Computed values

orthorhombic TaAl<sub>2</sub>W<sub>6</sub>Ti<sub>3</sub> (space group No. 44) by MACE-MPA-0 (machine-learned potential) => unit cell volume 384.6 Å³, number of formula units Z 2
tetragonal MoNbCu<sub>3</sub>Al<sub>3</sub> (space group No. 99) by r2SCAN+rVV10+SOC => unit cell volume 112.9 Å³, number of formula units Z 1, volume per atom 14.12 Å³
orthorhombic Zr<sub>3</sub>Pt<sub>3</sub>GeSi<sub>2</sub> (space group No. 44) by DFT-PBEsol => unit cell volume 339.0 Å³, number of formula units Z 2
Zr3Pt3Ge2C (space group I-4m2) by DFT (r2SCAN) => unit cell volume 334.6 Å³, number of atoms in the cell 18, volume per atom 18.59 Å³
Li3Cd (space group Fm-3m) by DFT-PBEsol => unit cell volume (Z = 4) 283.9 Å³
monoclinic Sr<sub>4</sub>SiI<sub>4</sub> (space group No. 12) by r2SCAN+rVV10 => unit cell volume (18 atoms) 722.2 Å³, volume per atom 40.12 Å³
In3V2NiSe6 (space group P-62m) by DFT-PBEsol => unit cell volume (12 atoms) 256.5 Å³
trigonal ordered Hg<sub>0.5</sub>Zn<sub>0.5</sub>S (space group No. 156) by PET-MAD-S 1.6 (machine-learned potential) => unit cell volume 90.61 Å³, number of atoms in the cell 4, volume per atom 22.65 Å³